DFT results

With r²SCAN, we obtain for FeIr4Ru3 (space group No. 12) an intraband plasma frequency of 5.56 eV, a Fermi velocity vF (rms) of 4.30 ×10⁵ m/s, an electrical resistivity times electron MFP of 7.66 ×10⁻¹⁶ Ω m², a minimum unscreened plasma frequency of 4.06 eV, a Drude plasma energy (maximum over directions) of 7.23 eV and a ρλ along the most favorable axis of 5.02 ×10⁻¹⁶ Ω m². With r²SCAN, we obtain for Au2PdPtSr8 (space group No. 10) an intraband plasma frequency of 2.43 eV, a Fermi velocity vF (rms) of 4.33 ×10⁵ m/s, an electrical resistivity times electron MFP of 37.8 ×10⁻¹⁶ Ω m², a minimum unscreened plasma frequency of 2.16 eV, a Drude plasma energy (maximum over directions) of 2.63 eV and a ρλ along the most favorable axis of 33.1 ×10⁻¹⁶ Ω m². With r2SCAN+rVV10, we obtain for Fe2NiTe2 (space group No. 72) an intraband plasma frequency of 0.28 eV, a Fermi velocity vF (rms) of 1.11 ×10⁵ m/s, an electrical resistivity times electron MFP of 794 ×10⁻¹⁶ Ω m², a minimum unscreened plasma frequency of 0.13 eV, a Drude plasma energy (maximum over directions) of 0.35 eV and a ρλ along the most favorable axis of 520 ×10⁻¹⁶ Ω m². Calculations on YTh2P3 (space group Immm) with r²SCAN yield an intraband plasma frequency of 4.95 eV, a Fermi velocity vF (rms) of 7.31 ×10⁵ m/s, an electrical resistivity times electron MFP of 15.0 ×10⁻¹⁶ Ω m², a minimum unscreened plasma frequency of 4.80 eV, a Drude plasma energy (maximum over directions) of 5.08 eV and a ρλ along the most favorable axis of 14.6 ×10⁻¹⁶ Ω m². With r²SCAN, we obtain for Ag4Al6Sr (space group No. 187) an intraband plasma frequency of 4.38 eV, a Fermi velocity vF (rms) of 7.35 ×10⁵ m/s, an electrical resistivity times electron MFP of 21.7 ×10⁻¹⁶ Ω m², a minimum unscreened plasma frequency of 3.66 eV, a Drude plasma energy (maximum over directions) of 5.54 eV and a ρλ along the most favorable axis of 14.2 ×10⁻¹⁶ Ω m². With r²SCAN, we obtain for C3Cr2Y2 (space group No. 12) an intraband plasma frequency of 2.15 eV, a Fermi velocity vF (rms) of 2.47 ×10⁵ m/s, an electrical resistivity times electron MFP of 27.4 ×10⁻¹⁶ Ω m², a minimum unscreened plasma frequency of 1.54 eV, a Drude plasma energy (maximum over directions) of 2.95 eV and a ρλ along the most favorable axis of 14.8 ×10⁻¹⁶ Ω m². With r²SCAN, we obtain for Au3Ba3Mg (space group No. 12) an intraband plasma frequency of 2.46 eV, a Fermi velocity vF (rms) of 3.39 ×10⁵ m/s, an electrical resistivity times electron MFP of 30.2 ×10⁻¹⁶ Ω m², a minimum unscreened plasma frequency of 2.24 eV, a Drude plasma energy (maximum over directions) of 2.63 eV and a ρλ along the most favorable axis of 26.9 ×10⁻¹⁶ Ω m². With r²SCAN, we obtain for Ca6Mg5Zn (space group No. 65) an intraband plasma frequency of 5.02 eV, a Fermi velocity vF (rms) of 6.25 ×10⁵ m/s, an electrical resistivity times electron MFP of 13.1 ×10⁻¹⁶ Ω m², a minimum unscreened plasma frequency of 4.91 eV, a Drude plasma energy (maximum over directions) of 5.22 eV and a ρλ along the most favorable axis of 12.2 ×10⁻¹⁶ Ω m². With r²SCAN, we obtain for Y2Ir3CuGa4 (space group P-4m2) an intraband plasma frequency of 4.27 eV, a Fermi velocity vF (rms) of 4.84 ×10⁵ m/s, an electrical resistivity times electron MFP of 13.8 ×10⁻¹⁶ Ω m², a minimum unscreened plasma frequency of 2.77 eV, a Drude plasma energy (maximum over directions) of 4.84 eV and a ρλ along the most favorable axis of 11.0 ×10⁻¹⁶ Ω m². Calculations on AlCoRhTi (space group No. 216) with r²SCAN yield an intraband plasma frequency of 3.17 eV, a Fermi velocity vF (rms) of 3.98 ×10⁵ m/s and an electrical resistivity times electron MFP of 20.0 ×10⁻¹⁶ Ω m². With r²SCAN, we obtain for BaMg5 (space group No. 216) an intraband plasma frequency of 4.65 eV, a Fermi velocity vF (rms) of 6.34 ×10⁵ m/s and an electrical resistivity times electron MFP of 15.4 ×10⁻¹⁶ Ω m². Calculations on SrSn4 (space group Cmcm) with r²SCAN yield an intraband plasma frequency of 5.44 eV, a Fermi velocity vF (rms) of 8.21 ×10⁵ m/s, an electrical resistivity times electron MFP of 14.8 ×10⁻¹⁶ Ω m², a minimum unscreened plasma frequency of 4.85 eV, a Drude plasma energy (maximum over directions) of 6.20 eV and a ρλ along the most favorable axis of 12.0 ×10⁻¹⁶ Ω m². Calculations on InOSnY4 (space group No. 63) with r²SCAN yield an intraband plasma frequency of 1.69 eV, a Fermi velocity vF (rms) of 2.03 ×10⁵ m/s, an electrical resistivity times electron MFP of 38.5 ×10⁻¹⁶ Ω m², a minimum unscreened plasma frequency of 1.54 eV, a Drude plasma energy (maximum over directions) of 1.92 eV and a ρλ along the most favorable axis of 31.1 ×10⁻¹⁶ Ω m². Calculations on AlC2Ta4Zn (space group No. 187) with r²SCAN yield an intraband plasma frequency of 3.79 eV, a Fermi velocity vF (rms) of 4.67 ×10⁵ m/s, an electrical resistivity times electron MFP of 17.3 ×10⁻¹⁶ Ω m², a minimum unscreened plasma frequency of 2.76 eV, a Drude plasma energy (maximum over directions) of 4.21 eV and a ρλ along the most favorable axis of 14.5 ×10⁻¹⁶ Ω m². With r²SCAN, we obtain for Bi2In5Sn4 (space group No. 12) an intraband plasma frequency of 6.34 eV, a Fermi velocity vF (rms) of 9.68 ×10⁵ m/s, an electrical resistivity times electron MFP of 12.8 ×10⁻¹⁶ Ω m², a minimum unscreened plasma frequency of 5.27 eV, a Drude plasma energy (maximum over directions) of 7.31 eV and a ρλ along the most favorable axis of 10.1 ×10⁻¹⁶ Ω m². Calculations on Ca2Ge3Pd4 (space group No. 64) with r²SCAN yield an intraband plasma frequency of 4.00 eV, a Fermi velocity vF (rms) of 5.14 ×10⁵ m/s, an electrical resistivity times electron MFP of 17.0 ×10⁻¹⁶ Ω m², a minimum unscreened plasma frequency of 3.91 eV, a Drude plasma energy (maximum over directions) of 4.10 eV and a ρλ along the most favorable axis of 16.0 ×10⁻¹⁶ Ω m².